crystal  symmetry  theory  remark  result
In<sub>2</sub>ScN<sub>3</sub>  P3m1, trigonal  PBEsol  -  cell volume (6 atoms) 89.76 Å³
Ga<sub>2</sub>In<sub>5</sub>Sb<sub>7</sub>  R3m, rhombohedral  PET-OMAD-S (machine-learned potential)  -  unit-cell volume (hexagonal axes) 1380 Å³; number of formula units Z 3
monoclinic Y4BNS2  P2/m  rev-vdW-DF2  -  cell volume (8 atoms) 150.3 Å³
Ca<sub>3</sub>SbH<sub>9</sub>B<sub>2</sub>  P2<sub>1</sub>, monoclinic  PBEsol  -  unit cell volume (30 atoms) 367.2 Å³
MoW<sub>5</sub>  P4/mmm, tetragonal  rMS-RPBEl  -  cell volume 94.65 Å³; number of formula units Z 1
Cu<sub>2</sub>YAs<sub>2</sub>O<sub>4</sub>Te<sub>2</sub>  C2/m, monoclinic  r2SCAN  -  unit cell volume (Z = 2) 394.2 Å³
GaN  P42/mnm  SCAN0  -  unit cell volume (Z = 4) 93.56 Å³; volume per atom 11.70 Å³
In<sub>4</sub>PtEu  Cmcm, orthorhombic  r2SCAN  -  conventional cell volume 574.1 Å³; number of atoms in the cell 24
NiAu  P4/mmm, tetragonal  WC  -  conventional cell volume 27.52 Å³; number of formula units Z 1
NiRuSc<sub>2</sub>  Fm-3m, cubic  r2SCAN  -  unit cell volume (16 atoms) 254.5 Å³
Al<sub>2</sub>Ag<sub>2</sub>La  I4/mmm, tetragonal  SCAN+rVV10  -  unit cell volume (10 atoms) 209.2 Å³; volume per atom 20.92 Å³
Co2ZnGe2  P-3m1  r2SCAN  -  volume of the unit cell (Z = 1) 66.00 Å³; volume per atom 13.20 Å³
ZrTiS2Se2  P3m1  SevenNet-0+D3(BJ) (machine-learned potential)  -  unit-cell volume 125.7 Å³; number of formula units Z 1
Ca3LaH8  Pm-3m  r2SCAN  -  cell volume 164.8 Å³; number of atoms in the cell 12; volume per atom 13.73 Å³
orthorhombic TaSeF3  Cmc21  r2SCAN+rVV10  -  conventional cell volume 372.0 Å³; number of formula units Z 4
Cs<sub>3</sub>AsS<sub>3</sub>  R3m, rhombohedral  PBEsol  -  cell volume (hexagonal axes, 21 atoms) 710.9 Å³
Al<sub>5</sub>Cu<sub>4</sub>Rh  P4/mmm, tetragonal  PET-OMat-S (machine-learned potential)  -  unit cell volume (Z = 1) 133.1 Å³
Hf<sub>3</sub>C<sub>2</sub>N  P-3m1, trigonal  MACE-MPA-0 (machine-learned potential)  -  conventional cell volume 73.30 Å³; number of atoms in the cell 6
Cd2VO4  I4/mmm  CHGNet 0.3.0 (machine-learned potential)  doubtful: it relaxed to a cell whose proportions differ from the given one's by over 8%  unit-cell volume (14 atoms) 175.3 Å³
In<sub>3</sub>Sb<sub>3</sub>SeTe<sub>8</sub>  Cm, monoclinic  PBE+D3(BJ)  -  volume of the unit cell 909.1 Å³; number of formula units Z 2
Cd<sub>2</sub>Au<sub>2</sub>YMg  P-3m1, trigonal  HSE12  -  unit cell volume 128.3 Å³; number of formula units Z 1
Ta<sub>4</sub>Sn<sub>4</sub>SrO<sub>15</sub>  P-3m1, trigonal  r2SCAN  -  volume of the conventional unit cell (Z = 1) 367.0 Å³
AlCu<sub>2</sub>  P-62m, hexagonal  r2SCAN  -  cell volume 112.0 Å³; number of formula units Z 3
ZrSe  P4/nmm  GFN1-xTB (tight binding)  doubtful: it relaxed to a cell whose proportions differ from the given one's by over 8%  unit cell volume (4 atoms) 89.35 Å³
Ca<sub>10</sub>Cr<sub>4</sub>O<sub>25</sub>P<sub>2</sub>  P1, triclinic  r2SCAN+U  -  unit cell volume 547.8 Å³; number of atoms in the cell 41
Sr5Hg7Ti12O36  Immm  r2SCAN  -  cell volume V 1390 Å³; number of formula units Z 2; volume per atom 11.58 Å³
AlNi<sub>3</sub>  Fm-3m, cubic  r2SCAN+rVV10  -  cell volume V 174.5 Å³; number of formula units Z 4
LiGaS2  I-42d  PET-MAD-S 1.6+D3(BJ) (machine-learned potential)  -  unit cell volume (16 atoms) 313.4 Å³
BeF<sub>2</sub>  P6<sub>2</sub>22, hexagonal  PET-OMat-S (machine-learned potential)  -  unit cell volume 113.5 Å³; number of formula units Z 3
Ag<sub>2</sub>Ba<sub>3</sub>Sb<sub>4</sub>  C2/m, monoclinic  PET-MAD-S 1.6 (machine-learned potential)  -  unit cell volume (18 atoms) 600.6 Å³; volume per atom 33.37 Å³
Sc2C  R-3m  r2SCAN  -  volume of the conventional unit cell (hexagonal axes, Z = 3) 159.5 Å³; volume per atom 17.72 Å³
Ag2TaSbO6  P21/c  r2SCAN+rVV10  -  conventional cell volume 237.4 Å³; number of formula units Z 2; volume per atom 11.87 Å³